First-principles data

PdBi2Li8O10(010) surface (space group C2/m, #12), terminated by PdBi2Li8O10 over PdBi2Li8O10, from the bulk band edges
functional: r2SCAN meta-GGA
surface EA: 3.84 eV

La2PtSe (space group P63/mmc), (11-20) surface, 4.1 Å film
functional: vdW-DF2
surface EA: 3.62 eV

CaBa2F6(010) surface (space group Immm, #71), 11.9 Å film
functional: HISS
surface EA: 2.95 eV

silver pyrotungstate(011) surface (space group P-1, #2), terminated by Ag over O, from the bulk band edges
functional: HSE06 hybrid DFT
surface EA: 3.72 eV

Bi2CaF8, (100)-cut slab, about 8 Å thick (on the ordered crystal's own axes), with Cl for the outermost F
functional: r2SCAN meta-GGA
EA: 4.56 eV

MgBa2SeO6(110) surface (space group Fm-3m, #225), 5.6 Å film
functional: HSE06 hybrid DFT
surface EA: 3.18 eV

holmium oxide fluoride(0001) surface (space group R-3m, #166), terminated by F over Ho, from the bulk band edges
functional: HSE06 hybrid DFT
remark: 4f levels left out
surface EA: 0.82 eV

silver(I) chloride(100) surface (space group P42/mnm, #136), 7.1 Å film
functional: PBEsol+D3(BJ)
surface EA: 4.50 eV
experiment: AgCl (Fm-3m): surface electron affinity = 3 eV